Simulation summary

When the (11-20) surface of MgLa2NbO6 in R-3 (8.6 Å film) is calculated with PBEsol+DMFT, the coefficient of the T-linear term in the electronic heat capacity is 22.47 mJ/(mol K²).
We ran DFT (r2SCAN) on V$_{16}$SiC$_{4}$ in C2/m and found that its formation energy relative to the convex hull is 36 meV/atom, its crystal binding energy relative to isolated atoms is 5.62 eV atom⁻¹, its D(E$_{F}$) is 0.66 per eV per atom, its bare Sommerfeld coefficient is 32.6 mJ/(mol K²) and its density is 6.14 g/cm^3.
When Zn$_{2}$TiZr$_{3}$ in Cmmm is calculated with DFT (r2SCAN), the formation energy relative to the convex hull is 26 meV/atom, the crystal binding energy relative to isolated atoms is 4.31 eV atom⁻¹, the D(E$_{F}$) is 0.81 per eV per atom, the bare Sommerfeld coefficient is 11.46 mJ/(mol K²) and the density is 6.52 g/cm^3.
We ran r²SCAN+rVV10 on Zr-La-Ti-Si-O glass (cation ratio Zr:La:Ti:Si = 51:26:12:11) (remark: a learned potential made the glass) and found that its phonon contribution to the entropy at 300 K is 2.39 k_B per atom and its E$_{ZPE}$ is 68.7 meV/atom.
When Si:H glass (33 at.% H, 2.074 g/cc) is calculated with r²SCAN+rVV10 (remark: a learned potential made the glass), the phonon contribution to the entropy at 300 K is 1.91 k_B per atom and the E$_{ZPE}$ is 109 meV/atom.
We ran DFT (r2SCAN) on Ga$_{2}$Sr$_{3}$Si$_{2}$ in Immm and found that its formation energy relative to the convex hull is 0.0 meV/atom, its crystal binding energy relative to isolated atoms is 3.50 eV atom⁻¹, its D(E$_{F}$) is 0.27 per eV per atom, its bare Sommerfeld coefficient is 4.48 mJ/(mol K²) and its density is 4.04 g/cm^3.
We ran PBEsol+DMFT on Ag$_{6}$Au$_{2}$Ti in C2/m and found that its coefficient of the T-linear term in the electronic heat capacity is 12.978 mJ/(mol K²).
When AuRh$_{2}$Ta in P4/mmm is calculated with DFT (r2SCAN), the formation energy relative to the convex hull is 36 meV/atom, the crystal binding energy relative to isolated atoms is 6.00 eV atom⁻¹, the D(E$_{F}$) is 0.12 per eV per atom, the bare Sommerfeld coefficient is 1.12 mJ/(mol K²), the density is 15.88 g/cm^3 and the energy of formation including the spin-orbit interaction is -0.463 eV atom⁻¹.
When ZrNbSi2 in P21/c is calculated with PET-MAD, harmonic, at constant volume, on a structure that the potential relaxed and DFT didn't, the constant-volume heat capacity C$_{V}$ at 298 K (MLIP, harmonic approximation) is 88.4 J/(mol K).
We ran DFT (r2SCAN) on Ni₂ErB₂C in #139 and found that its formation energy relative to the convex hull is 0.0 meV/atom, its D(E$_{F}$) is 0.55 per eV per atom, its bare Sommerfeld coefficient is 7.80 mJ/(mol K²) and its density is 8.34 g/cm^3.
When Bi$_{2}$SnRh$_{7}$Te$_{2}$ in C2/m is calculated with DFT (r2SCAN), the formation energy relative to the convex hull is 74 meV/atom, the crystal binding energy relative to isolated atoms is 4.44 eV atom⁻¹, the D(E$_{F}$) is 0.55 per eV per atom, the bare Sommerfeld coefficient is 15.5 mJ/(mol K²), the density is 10.55 g/cm^3 and the energy of formation including the spin-orbit interaction is -0.211 eV atom⁻¹.
When the (100) face of Bi$_{4}$Ni in P4/nbm (thickness t = 6.5 Å) is calculated with PBEsol+DMFT, the coefficient of the T-linear term in the electronic heat capacity is 8.195 mJ/(mol K²).
When RhAg$_{2}$SrF$_{8}$ in P2/m is calculated with DFT (r2SCAN), the formation energy relative to the convex hull is 34 meV/atom, the crystal binding energy relative to isolated atoms is 3.85 eV atom⁻¹, the D(E$_{F}$) is 0.36 per eV per atom, the bare Sommerfeld coefficient is 10.3 mJ/(mol K²) and the density is 5.44 g/cm^3.
When TmPO4 in I41/amd is calculated with DFT (r2SCAN), the Cv (T = 50 K) is 13.2 J/(mol K), the Cv (T = 100 K) is 39.6 J/(mol K), the Cv (T = 200 K) is 76.2 J/(mol K), the Cv (T = 298 K) is 98.4 J/(mol K), the Cv (T = 600 K) is 129.6 J/(mol K) and the Cv (T = 1000 K) is 141.6 J/(mol K).
We ran DFT (r2SCAN) on WLa$_{2}$BaO$_{7}$ in P2$_{1}$/c and found that its Cv (T = 50 K) is 51 J/(mol K), its Cv (T = 100 K) is 111 J/(mol K), its Cv (T = 200 K) is 186 J/(mol K), its Cv (T = 298 K) is 223 J/(mol K), its Cv (T = 600 K) is 258 J/(mol K) and its Cv (T = 1000 K) is 268 J/(mol K).
We ran r²SCAN+U on CrP3O9 in P21/c and found that its Cv (T = 50 K) is 25 J/(mol K), its Cv (T = 100 K) is 69 J/(mol K), its Cv (T = 200 K) is 147 J/(mol K), its Cv (T = 298 K) is 196 J/(mol K), its Cv (T = 600 K) is 272 J/(mol K) and its Cv (T = 1000 K) is 302 J/(mol K).
When Ba3Sb2P in P-62m is calculated with r²SCAN+rVV10, the vib. entropy (50 K) is 51.6 J/(mol K), the vib. entropy (100 K) is 123.0 J/(mol K), the vib. entropy (200 K) is 215.4 J/(mol K), the vib. entropy (298 K) is 273.0 J/(mol K), the vib. entropy (600 K) is 375.6 J/(mol K) and the vib. entropy (1000 K) is 451.8 J/(mol K).
When delafossite AlAgO$_{2}$ in R-3m is calculated with DFT (r2SCAN), the lowest ω$_{opt}$(Γ) (< 0 if imaginary) is 96.73 1/cm, the average linear thermal expansion coefficient at 300 K is 6.856 10⁻⁶/K, the linear thermal expansivity normal to the c-axis at 300 K is 8.445 10⁻⁶/K, the Grüneisen coefficient at a temperature of 300 K is 1.297, the heat capacity at 300 K under constant pressure is 73.36 J/(mol K) and the entropy at 298.15 K is 69.64 J/(mol K).
We ran DFT (r2SCAN) on ZnPtPd$_{14}$ in Amm2 and found that its formation energy relative to the convex hull is 18 meV/atom, its crystal binding energy relative to isolated atoms is 4.12 eV atom⁻¹, its D(E$_{F}$) is 1.19 per eV per atom, its bare Sommerfeld coefficient is 45.1 mJ/(mol K²), its density is 12.2 g/cm^3 and its energy of formation including the spin-orbit interaction is -0.082 eV atom⁻¹.
We ran PBEsol+DMFT on NbKSe$_{3}$ in Amm2 and found that its coefficient of the T-linear term in the electronic heat capacity is 0.405 mJ/(mol K²).
We ran DFT (r2SCAN) on Cu$_{6}$PtPd$_{3}$ in P2$_{1}$/m and found that its formation energy relative to the convex hull is 15 meV/atom, its crystal binding energy relative to isolated atoms is 4.26 eV atom⁻¹, its D(E$_{F}$) is 0.24 per eV per atom, its bare Sommerfeld coefficient is 5.6 mJ/(mol K²), its density is 11.49 g/cm^3 and its energy of formation including the spin-orbit interaction is -0.118 eV atom⁻¹.
When NiCo$_{2}$Mo$_{3}$ in P-6m2 (in the Mo$_{3}$Ru$_{2}$Ni lattice) is calculated with PBEsol+DMFT, the coefficient of the T-linear term in the electronic heat capacity is 30.270 mJ/(mol K²).
When GaPt$_{6}$Pd$_{5}$ in Immm is calculated with DFT (r2SCAN), the formation energy relative to the convex hull is 11 meV/atom, the crystal binding energy relative to isolated atoms is 4.96 eV atom⁻¹, the D(E$_{F}$) is 1.23 per eV per atom, the bare Sommerfeld coefficient is 34.8 mJ/(mol K²), the density is 16.38 g/cm^3 and the energy of formation including the spin-orbit interaction is -0.175 eV atom⁻¹.
We ran PBEsol+DMFT on VMoSi4 in C2/m and found that its coefficient of the T-linear term in the electronic heat capacity is 5.706 mJ/(mol K²).
When Ni$_{2}$CoLa$_{8}$ in Pbcm (double counting: fixed, bands: r2scan, kelvin: 600) is calculated with r²SCAN+DMFT at 600 K with a fixed double counting, the share of the density of states projected onto magnetic ions at the poorer gap edge in dynamical mean-field theory (0 if there is no gap or a wide band sets it) is 0.00 % and the electronic heat capacity coefficient by DMFT is 23.6 mJ/(mol K²).
When MoWTaNb in Cmm2 is calculated with PBEsol+DMFT, the coefficient of the T-linear term in the electronic heat capacity is 6.440 mJ/(mol K²).
When Ga$_{2}$InPt$_{8}$ in C2/m is calculated with DFT (r2SCAN), the formation energy relative to the convex hull is 80 meV/atom, the crystal binding energy relative to isolated atoms is 5.28 eV atom⁻¹, the D(E$_{F}$) is 0.57 per eV per atom, the bare Sommerfeld coefficient is 14.7 mJ/(mol K²), the density is 17.57 g/cm^3 and the energy of formation including the spin-orbit interaction is -0.377 eV atom⁻¹.
Experiment gives Fe2Se3O9 (phase not stated) a standard entropy of 272.4 J/(mol K) (298 K). When Fe$_{2}$Se$_{3}$O$_{9}$ in P6$_{3}$/m is calculated with r²SCAN+U, the vib. entropy (50 K) is 27 J/(mol K), the vib. entropy (100 K) is 83 J/(mol K), the vib. entropy (200 K) is 197 J/(mol K), the vib. entropy (298 K) is 293 J/(mol K), the vib. entropy (600 K) is 500 J/(mol K) and the vib. entropy (1000 K) is 669 J/(mol K).
When amorphous Co73B21Mo6 is calculated with DFT (r2SCAN) (remark: a learned potential made the glass), the phonon contribution to the entropy at 300 K is 3.08 k_B per atom and the E$_{ZPE}$ is 48.3 meV/atom.
Measurements on SnZnAs2 (I-42d) find a formation enthalpy of -58.6 kJ/mol. Measurements on SnZnAs2 (chalcopyrite, I-42d) find a density of 5.53 g/cm³ (pycnometric). We ran r²SCAN+rVV10 on SnZnAs$_{2}$ in R3m and found that its formation energy relative to the convex hull is 41 meV/atom, its crystal binding energy relative to isolated atoms is 3.03 eV atom⁻¹, its D(E$_{F}$) is 0.017 per eV per atom, its bare Sommerfeld coefficient is 0.16 mJ/(mol K²), its density is 5.55 g/cm^3 and its energy of formation including the spin-orbit interaction is -0.207 eV atom⁻¹.
We ran PBEsol+DMFT on AgCoLa$_{2}$ in P2$_{1}$/m (uniaxial strain ∥ [010]: -0.75%) and found that its coefficient of the T-linear term in the electronic heat capacity is 7.752 mJ/(mol K²).
When CuPdPtMo in F-43m is calculated with PBEsol+DMFT, the coefficient of the T-linear term in the electronic heat capacity is 14.256 mJ/(mol K²).